First-principles data

Ta-Nb-Mn compound TaNb4Mn5 (P4/mmm) / r²SCAN / bulk modulus 236 GPa
PtTeBr2 (P-1) / r2SCAN+rVV10 / bulk modulus 26 GPa
MgGaAl2ZrN5 (R3m) / r²SCAN / bulk modulus 191 GPa
Sr-Ga-Sn compound SrGaSn (P63/mmc) / r²SCAN / bulk modulus 43 GPa